At the hybrid DFT (HSE06) level, BaLiP [P-6m2, No. 187] shows a calculated Eg^dir of 1.36 eV and a calculated Eg (with SOC) of 1.36 eV. According to r2SCAN+U, 9R-MnBaO3 (T/K = 300) has a heat-carrier mean free path (median) of 37 nm, a median group velocity vg of the heat carriers of 2.8 km s⁻¹ and a median relaxation time of heat-carrying phonons of 12 ps. According to DFT (r2SCAN), AlZnRh2 [Fm-3m, No. 225] has a mean atomic volume of 13 Å^3/atom. According to DFT (r2SCAN), SnPtLaSi [P21/m, No. 11] has a CIE L* of 75, an a* coordinate in CIELAB color space of -2, a color parameter b* of 1 and a chroma in the CIE L*a*b* colour space of 2. According to r2SCAN+rVV10 shifted to the HSE06 gap, AlS [P63/mmc, No. 194] has a RI (long-wavelength limit) of 2.36, a high-frequency relative permittivity of 5.57, a n at 589 nm of 2.51, a static electronic birefringence of 0.137, a Δn at 589 nm of 0.194 and a direct optical absorption onset E_onset at 1 μm⁻¹ of 3.18 eV. At the DFT (r2SCAN) level, Pd6Si [Cmcm] shows a reflectivity at 450 nm of 55 %, a reflectivity at 550 nm of 57 %, a reflectivity at 633 nm of 63 % and a reflectivity at 650 nm of 63 %. At the DFT (r2SCAN) level, V6MnRh [Amm2] shows a minimum vanadium–manganese bond distance d_min of 2.52 Å, a shortest V–V bond length of 2.52 Å and a minimum vanadium–rhodium bond distance d_min of 2.55 Å. According to vdW-DF2, orthorhombic Cr7C3 has a Cr spin magnetic moment ms of 0.00 Bohr magnetons. At the DFT (r2SCAN) level, GaIn3Ag [Cmce, No. 64] shows a shortest Ga–Ga bond length of 2.55 Å, a shortest Ag–Ag bond length of 2.86 Å, a minimum indium–gallium bond distance d_min of 2.86 Å and a minimum silver–indium bond distance d_min of 2.95 Å. At the DFT (r2SCAN) level, Zr6MgSb2 [P-62m, No. 189] shows a reflectance trough wavelength of 390 nm and a reflectivity at the dip wavelength of 40 %. According to DFT (r2SCAN), a neutral carbon vacancy defect in Mg2C3 [C2/m, No. 12] (4i site at (0.2, 0, 0.24), C-rich conditions) has a change in net magnetic moment of 0.0 Bohr magnetons. According to DFT (r2SCAN), Fe3RhO [Pm-3m] has a magnetic moment per atom of 1.9 μ_B/atom. At the DFT (r2SCAN) level, V5Se4 [I4/m, No. 87] (non-spin-polarized) shows a mean atomic volume of 16 Å^3/atom. According to r2SCAN+rVV10, SnHBr3 [P21/c] has a hull distance of 47 meV per atom, a cohesive energy of the solid of 2.62 eV atom⁻¹, a D_calc of 4.14 g/cc and a formation energy with SOC of -0.568 eV atom⁻¹. According to DFT (r2SCAN), Co2Zr3Ge3 [Cmcm, No. 63] has a Bader partial charge averaged over Zr sites of 1.43 e, a Bader partial charge averaged over Co sites of -0.51 e and a Bader partial charge averaged over Ge sites of -1.09 e. According to r2SCAN+U, ReFe3Sr4O12 [Im-3m, No. 229] has a hull distance of 13 meV per atom, a D_calc of 6.06 g/cc and a formation energy with SOC of -2.435 eV atom⁻¹. According to DFT (r2SCAN), neutral gold on the germanium site (site 1 of 2) in AuY8Ge5 [I-4, No. 82] (28-atom simulation cell) has a mean radial shift ⟨Δr⟩ of the defect's first neighbours (negative if inward) of 0.038 Å and a greatest distance moved by any host atom of 0.053 Å. According to r2SCAN+rVV10 with HSE06 band edges, fcc Th(100)/tetragonal HfO2(001) (remark: this method failed a lab check: a barrier's change between two metals on one substrate) has a Schottky barrier to the conduction band of 1.36 eV and a Schottky barrier to the valence band of 4.94 eV. At the r2SCAN+U level, SrCaNiWO6 [Pc] shows a Néel temperature of 24 K, a mean-field transition temperature TMF of 38 K, a Curie–Weiss temperature of -40 K, a magnon energy bandwidth of 10 meV and a maximum spin-wave velocity of 6.9 km s⁻¹. At the r2SCAN+rVV10 level, melt-quenched amorphous Si-La-Al-O (cation ratio Si:La:Al = 67:26:7) (remark: a learned potential made the glass) shows a material density of 3.523 g/cc, an E-modulus of 64.120 GPa, a mean coordination of the cations of 4.708, an average bond length of 1.963 Å and a formation energy per atom (E_form) of -3.198 eV atom⁻¹. According to r2SCAN with HSE06 band edges, silicon-site gallium in hexagonal WSi2 (remark: Its formation energy is below zero at every Fermi level, so either the crystal takes up this defect in bulk, or a competing phase that would limit it isn't listed) has an E(1-/0) - E_VBM of 0.00 eV and an E_CBM - E(1-/0) of 0.44 eV. According to r2SCAN+rVV10, melt-quenched amorphous Al20.9Si16.4O59.5N3.1 (remark: a learned potential made the glass) has a material density of 2.76 g/cc. According to r2SCAN+rVV10 with HSE06 band edges, fluorite CaF2(110) on top of rhombohedral CuRhO2(10-14) has a band offset VBM(CaF2) − VBM(CuRhO2) of -3.07 eV and a band offset CBM(CaF2) − CBM(CuRhO2) of 4.13 eV. According to hybrid DFT (HSE06), Zr6CO5 [P4/mmm, No. 123] has a calculated bandgap energy of 0.0 eV. At the DFT (r2SCAN) level, InNaK2I4 [P2/m, No. 10] shows a shortest center-to-vertex distance in the Na coordination polyhedron of 3.337 Å and a longest Na bond length in the first coordination shell of 3.356 Å. According to r2SCAN+U, MoVAlO6 [P42nm, No. 102] (T/K = 600) has a lattice thermal conductivity (kL) of 3.9 W/(m·K), a lattice contribution to thermal conductivity in the isotopically pure limit of 3.9 W/(m·K), a lattice thermal conductivity at a grain size of 100 nm of 3.3 W/(m·K), a lattice component of thermal diffusivity of 1.0 mm²/s, a volumetric heat capacity at constant volume of 3.79 MJ/(m³ K) and a heat-capacity-weighted relative anharmonic linewidth (% of phonon frequency) of 7.8. According to r2SCAN+rVV10 with HSE06 band edges, oxygen-site fluorine in C6H6NNaO3S [P21/c, No. 14] (defect on 4e at 0.09, 0.24, 0.46, at the chemical potentials of the phases the host would decompose to) has a formation energy at the VBM for charge state 0 of 1.68 eV and a formation energy at the VBM for charge state -1 of 4.41 eV. According to r2SCAN+rVV10, La5CaSb6 [C2/m, No. 12] has a mean atomic volume of 35 Å^3/atom. At the DFT (r2SCAN) level, SmBS3 [Pna21, No. 33] (remark: signs depend on the cell's orientation) shows an electronic part of the linear electro-optic coefficient r42 of -1.97 pm/V, an electronic part of the linear electro-optic coefficient r23 of -1.96 pm/V, an electronic part of the linear electro-optic coefficient r33 of 1.73 pm/V, an electronic part of the linear electro-optic coefficient r51 of 0.43 pm/V and an electronic part of the linear electro-optic coefficient r13 of 0.46 pm/V. According to r2SCAN+rVV10, amorphous Si70N13O9H8 at 2.172 g/cm³ (remark: a learned potential made the glass) has a Cahill-Pohl minimum thermal conductivity at 300 K of 1.1 W/(m·K), a high-temperature limit of the Cahill-Pohl minimum thermal conductivity of 1.3 W/(m·K), a longitudinal elastic wave speed of 7.01 km s⁻¹ and a transverse sound speed cT of 4.24 km s⁻¹. According to r2SCAN+D3(BJ), a sheet of At [Cmce, No. 64] (3L) has an energy of cleavage of 0.2 J m⁻². According to r2SCAN+rVV10, Pb3Sb2S4Te2 [R-3m, No. 166] has a lowest optical phonon frequency at Γ (imaginary shown as negative) of 21.67 cm-1.